Within PBEsol, CuAu3Ag2Zn8 (space group No. 6) is found to have a volume of the conventional unit cell of 219.5 Å³ and a number of formula units Z of 1.

CuZn5 (space group No. 155) was studied in HISS, where its cell volume (hexagonal axes, 18 atoms) equals 249.5 Å³.

TiZrS4 (space group No. 164) was studied in r²SCAN+D3(BJ), where its conventional cell volume (12 atoms) equals 250.6 Å³.

Within r2SCAN, Mg12GaP3N4 (space group No. 123) is found to have a volume of the conventional unit cell of 292.4 Å³ and a number of atoms in the cell of 20.

SnVS4 (space group P-3m1) was studied in rVV10, where its unit cell volume (6 atoms) equals 125.2 Å³.

Within r2SCAN, Y2RuTe (space group R-3m) is found to have a unit cell volume (hexagonal axes, Z = 3) of 314.5 Å³.

Within rev-vdW-DF2, L12 PtAu3 (space group Pm-3m) is found to have a unit cell volume of 67.79 Å³ and a number of formula units Z of 1.

CdBeSSe (space group P3m1) was studied in MACE-MPA-0 (machine-learned potential), where its volume of the conventional unit cell (Z = 3) equals 259.9 Å³.

VCu5 (space group No. 65) was studied in N12, where its unit cell volume equals 145.5 Å³, its number of formula units Z equals 2 and its volume per atom equals 12.12 Å³.

Pb2In2O5 (space group No. 46) was studied in SevenNet-l3i5 (machine-learned potential), where its unit-cell volume (Z = 4) equals 605.9 Å³.

Within r2SCAN, strontium lutetium oxide (space group No. 62) is found to have a volume of the unit cell of 389.2 Å³ and a number of atoms in the cell of 28.

Mg2Zn4S3Te3 (space group No. 156) was studied in PBEsol, where its unit cell volume (12 atoms) equals 296.8 Å³.

Within r²SCAN+U+rVV10, Cs2MnI6 (space group No. 225) is found to have a cell volume (36 atoms) of 1452 Å³.

K2HfBr5I (space group I4mm) was studied in rev-vdW-DF2, where its cell volume V (Z = 2) equals 607.7 Å³.

Within r²SCANh, KHI2 (space group R-3m) is found to have a unit cell volume (hexagonal axes, Z = 3) of 551.4 Å³ and a volume per atom of 45.95 Å³.

V2WMo2 (space group R-3m) was studied in r²SCAN+rVV10, where its conventional cell volume (hexagonal axes) equals 218.2 Å³, its number of atoms in the cell equals 15 and its volume per atom equals 14.55 Å³.

Within r2SCAN, VNi2P3 (space group No. 26) is found to have a conventional cell volume of 146.2 Å³ and a number of formula units Z of 2.

LiBeSb (space group No. 216) was studied in r2SCAN, where its unit cell volume equals 203.5 Å³ and its number of atoms in the cell equals 12.

Nb10PbSi (space group No. 12) was studied in r2SCAN, where its cell volume (Z = 2) equals 434.4 Å³.

Within PET-OMat-S (machine-learned potential), delafossite PdCrO2 (remark: not the ground state) is found to have a volume of the conventional unit cell (hexagonal axes) of 142.3 Å³, a number of formula units Z of 3 and a volume per atom of 11.86 Å³.

Within HSE06, FeCo4Pt6Cu (space group No. 25) (remark: doubtful: the cell isn't fully relaxed) is found to have a cell volume V (12 atoms) of 168.9 Å³ and a volume per atom of 14.07 Å³.

RbK5As2 (space group No. 156) was studied in MACE-MPA-0 (machine-learned potential), where its unit cell volume (8 atoms) equals 309.8 Å³.

MgAl2HfO6 (space group No. 121) was studied in PBEsol, where its cell volume V (20 atoms) equals 186.6 Å³.

Ba8Sb3P (space group No. 38) was studied in PBEsol, where its volume of the conventional unit cell (24 atoms) equals 939.8 Å³.

ZrWN2 (space group R-3m) was studied in PBEsol, where its volume of the unit cell (hexagonal axes) equals 129.1 Å³ and its number of atoms in the cell equals 12.

Within PET-OMat-S (machine-learned potential), wurtzite InSb (space group P63mc) is found to have a unit cell volume (Z = 2) of 146.1 Å³.

Within r2SCAN, Ba2In5Al3 (space group No. 115) is found to have a unit-cell volume of 275.1 Å³, a number of formula units Z of 1 and a volume per atom of 27.51 Å³.

Within PET-OMAD-S (machine-learned potential), CsCl-type LiMg is found to have a unit-cell volume (2 atoms) of 39.60 Å³.

Within PBE, EuSrO2 (space group P4/mmm) is found to have a volume of the unit cell (Z = 1) of 67.63 Å³.

Al2GaF9 (space group P-3m1) was studied in SevenNet-0 (machine-learned potential), where its cell volume equals 152.1 Å³, its number of formula units Z equals 1 and its volume per atom equals 12.67 Å³.

CdNi2Nb2O9 (space group No. 36) was studied in PBE+U, where its unit cell volume equals 707.8 Å³, its number of formula units Z equals 4 and its volume per atom equals 12.64 Å³.

Within PBE, Na2TaNbO6 (space group No. 8) is found to have a unit cell volume of 253.6 Å³ and a number of formula units Z of 2.